We ran PBEsol on BaMnP (P4/nmm, no. 129) and found that its net spin moment is 0.50 Bohr magnetons per atom.
We ran r²SCAN+U+rVV10 on RbCdFe2Br8 (C2/m) and found that its net spin moment is 0.75 Bohr magnetons per atom.
We ran PBEsol on Li4RhAu6Ge6 (Im-3m) and found that its net spin moment is 0.00 Bohr magnetons per atom.
We ran r²SCAN+U on AgBaCu2F8 (I-4, no. 82) and found that its net spin moment is 0.08 Bohr magnetons per atom.
We ran r2SCAN on Fe2Ni5Pd (Pbam, no. 55) ((001) biaxial strain, ε = +1%) and found that its net spin moment is 1.26 Bohr magnetons per atom.
We ran r2SCAN on Ti8NiSb2 (C2/m) and found that its net spin moment is 0.00 Bohr magnetons per atom.
We ran r2SCAN on MnNi (I41/amd, no. 141) and found that its net spin moment is 0.00 Bohr magnetons per atom.
When ordered Hg0.5Cd0.5Te (P3m1, no. 156) is calculated with r2SCAN, the net spin moment is 0.00 Bohr magnetons per atom.
We ran r²SCAN0 on cubic cobalt monoxide (Fm-3m, no. 225) (remark: in its own antiferromagnetic order) and found that its net spin moment is 0.00 Bohr magnetons per atom.
When Fe2GeSiY (I4mm, no. 107) ((001) biaxial strain, ε = +1.5%) is calculated with r²SCAN+SOC (remark: doubtful: the cells may be in different spin or electronic states, so their differences needn't come from the stated change), the net spin moment is 0.66 Bohr magnetons per atom.
We ran r2SCAN on CaFeRuSi2 (I-4m2, no. 119) and found that its net spin moment is 0.45 Bohr magnetons per atom.
We ran r2SCAN on GeAs (C2/m) and found that its net spin moment is 0.00 Bohr magnetons per atom.